First-principles data

We ran r²SCAN on Ti5FeZn4 in P4/mmm and found that its average QTAIM charge of Ti is 1.14 e, its average QTAIM charge of Fe is -1.36 e and its average QTAIM charge of Zn is -1.08 e.
We ran SevenNet-0 (machine-learned potential) on BaIr2Ga5 in Immm (on the lattice of BaNi2Ga5) and found that its bulk modulus K is 76 GPa.
When Cs4Y3UTe8 in R-3m is calculated with r2SCAN+rVV10, the principal component of the electric field gradient at the yttrium site is 0.50 ×10²¹ V/m² and the EFG asymmetry parameter η at the Y site is 0.79.
When half-Heusler VFeSb(110) with a pyrochlore calcium pyrotantalate (110) overlayer is calculated with r2SCAN+rVV10, the separation work is 0.944 J m-2, the shortest film–substrate distance is 1.87 Å and the interfacial dipole is -0.766 eV.